Calculated properties

| crystal | space group | method | result |
|---|---|---|---|
| Cs2LiScCl6 | P-3m1 | PBEsol | conventional cell volume (10 atoms) 275.0 Å³; volume per atom 27.50 Å³ |
| intermetallic YbNi4Tl | F-43m | r2SCAN | conventional cell volume 341.5 Å³; number of formula units Z 4 |
| TaW3Se8 | Pmm2 | rev-vdW-DF2 | conventional cell volume (Z = 1) 250.8 Å³ |
| BaNiTe2O8 | R-3 | MS0 | conventional cell volume (hexagonal axes, Z = 3) 535.9 Å³; volume per atom 14.89 Å³ |
| alpha-Ca | - | PBE | conventional cell volume 168.7 Å³; number of atoms in the cell 4 |
| Al5Sb3Te3 | Pmm2 | r²SCANh | conventional cell volume 340.1 Å³; number of formula units Z 1 |
| MnAs2O6 | P63/mcm | r²SCAN+U | conventional cell volume (Z = 4) 381.2 Å³; volume per atom 10.59 Å³ |
| Ba2CeCo2O6 | C2/m | r²SCAN+U | conventional cell volume 361.9 Å³; number of atoms in the cell 22 |